DFT results

| crystal | symmetry | theory | result |
|---|---|---|---|
| monoclinic ZnTlCsB2O5 | P2_1/c, No. 14 | r²SCAN | cell volume V (Z = 4) 655.6 Å³ |
| monoclinic NiAl2Cu3O6 | C2/m, No. 12 | PET-OMat-S (machine-learned potential) | cell volume V (Z = 2) 252.4 Å³ |
| ThCr2Si2-type Rh2BaAs2 | I4/mmm, No. 139 | SevenNet-l3i5 (machine-learned potential) | cell volume V 219.9 Å³; number of atoms in the cell 10 |
| TaWAu8 | Cmmm | HSE | cell volume V (20 atoms) 344.0 Å³; volume per atom 17.20 Å³ |
| tetragonal Fr2PIBr4 | I4mm, No. 107 | r²SCAN | cell volume V 685.2 Å³; number of atoms in the cell 16 |
| LiNbO3-type ZnGeO3 | R3c | LDA | cell volume V (hexagonal axes) 278.0 Å³; number of atoms in the cell 30 |
| rhombohedral OsV3Ta2 | R-3m, No. 166 | r²SCAN | cell volume V (hexagonal axes, Z = 3) 271.8 Å³ |
| orthorhombic LiSbS2 | Pnma, No. 62 | SevenNet-0+D3(BJ) (machine-learned potential) | cell volume V 338.9 Å³; number of formula units Z 4 |
| monoclinic ordered CuTe0.5Se1.5 | Cc, No. 9 | GGA-PBEsol | cell volume V 532.0 Å³; number of atoms in the cell 24 |
| rhombohedral ordered ScP0.5As0.5 | R-3m, No. 166 | MACE-MPA-0 (machine-learned potential) | cell volume V (hexagonal axes, 12 atoms) 236.2 Å³ |
| LiSbTe2 | P-3m1 | MACE-MPA-0 (machine-learned potential) | cell volume V 114.9 Å³; number of atoms in the cell 4 |
| rhombohedral Pd3Pt | R-3m, No. 166 | EAM (force field) | cell volume V (hexagonal axes) 176.2 Å³; number of atoms in the cell 12 |
| orthorhombic MoO3·H2O | Cmcm, No. 63 | r2SCAN+rVV10 | cell volume V 299.9 Å³; number of atoms in the cell 28 |
| tetragonal Rh2Ir3 | I4/mmm, No. 139 | PET-OMat-S (machine-learned potential) | cell volume V (10 atoms) 143.1 Å³ |
| hexagonal Pd2Ge3 | P6_3/mmc, No. 194 | MS0 | cell volume V 171.4 Å³; number of formula units Z 2; volume per atom 17.14 Å³ |
| monoclinic SnMgLi2Te4 | P2/m, No. 10 | HISS | cell volume V 212.1 Å³; number of formula units Z 1 |
| monoclinic Bi3GaSe3Te3 | Pm, No. 6 | rVV10 | cell volume V 315.7 Å³; number of formula units Z 1 |
| tetragonal Zn3La2Ca | P4/mmm, No. 123 | vdW-DF3-opt2 | cell volume V 150.8 Å³; number of atoms in the cell 6; volume per atom 25.14 Å³ |
| hexagonal Ga2SeS | P6_3mc, No. 186 | PBE+D3 | cell volume V 191.0 Å³; number of formula units Z 2 |
| Sn3Ge | P-4m2 | r²SCAN | cell volume V (4 atoms) 128.2 Å³ |
| Ba2Cu | Amm2 | PET-OMat-S (machine-learned potential) | cell volume V (Z = 2) 262.7 Å³ |
| tetragonal Ba3BN3 | P4/mmm, No. 123 | r²SCAN | cell volume V (Z = 1) 147.7 Å³ |
| cubic TiPtBa2O6 | Fm-3m, No. 225 | r²SCAN | cell volume V 515.2 Å³; number of atoms in the cell 40; volume per atom 12.88 Å³ |
| rhombohedral SnNa2TeO6 | R-3, No. 148 | GGA-PBEsol | cell volume V (hexagonal axes) 350.8 Å³; number of formula units Z 3 |